CoSiSr [#129] | r²SCAN | resistivity times mean free path, ρλ (along c): 19.32 10⁻¹⁶ Ω m²